Calculated properties

- P21/c Pd7Se2(001) on P63/mmc MoSe2(0001): r²SCAN+rVV10 with HSE06 band edges (remark: this method failed a lab check: a barrier's change between two metals on one substrate) n-SBH 0.69 eV, p-SBH 0.71 eV
- CaCd2 [P63/mmc]: r2SCAN meta-GGA heat of formation -0.4 eV per atom
- CsOsHCl6 [P-1]: HSE06 hybrid DFT computed direct band gap 1.67 eV
- Ti6AgAl [#187]: DFT (PBEsol) heat of formation -0.1 eV per atom
- Sr6AgCu [P-31c], Pd substituting for Ag, 1 in 4: optB88-vdW DOS within ~0.4 eV of EF 0.832 states/eV per atom
- Sc2Co3Sn [P63/mmc]: r2SCAN meta-GGA ωp 2.71 eV, RMS Fermi velocity 2.91 ×10⁵ m/s, ρλ 22.0 ×10⁻¹⁶ Ω m², lowest free-carrier plasma energy 2.21 eV, maximum plasma frequency 3.51 eV, resistivity–mean free path product along the best axis 14.7 ×10⁻¹⁶ Ω m²
- Ru3Co3Ni2Al4 [P2/m], Pd substituting for Co (8-fold site), 11.1% Pd: DFT (PBEsol) unit-cell edge length a 6.394 angstrom, cell parameter along the b axis 2.913 angstrom, cell parameter along the c axis 8.132 angstrom, ⟨dNN⟩ (dopant site, 8-fold coordination) 2.517 angstrom, per-atom volume change ΔV/V0 1.176 %
- c-Zr3N4 [I-43d]: BEEF-vdW heat of formation -1.4 eV per atom
- ScSn2TaO6 [#123], in the unit cell of ScPb2TaO6: r2SCAN meta-GGA average nearest-neighbor distance 2.143 angstrom, average nearest-neighbor distance at the 12-coordinate Sn site 2.891 angstrom
- La2Mn2Al2C [#12], ferromagnetic configuration: DFT (PBEsol) DOS within ~0.4 eV of EF 0.898 states/eV per atom, DOS spin polarization near EF -35.88 %, maximum site-projected spin moment 1.621 Bohr magnetons
- SrPbHgO2Cl2 [#8]: r2SCAN meta-GGA electron DOS mass mde 0.81 m₀, electron effective density of states (Nc) at 300 K 1.8e+19 per cm³, energy offset of the second conduction band from the first 0.84 eV, hole effective mass mh* 2.2 m₀, m*_DOS,h 3.2 m₀, effective density of states at the valence band edge at 300 K 1.4e+20 per cm³
- CaCrZr2N4 [#63]: r2SCAN meta-GGA ωp 2.18 eV, RMS Fermi velocity 2.82 ×10⁵ m/s, ρλ 31.3 ×10⁻¹⁶ Ω m², lowest free-carrier plasma energy 0.73 eV, maximum plasma frequency 3.26 eV, resistivity–mean free path product along the best axis 14.3 ×10⁻¹⁶ Ω m²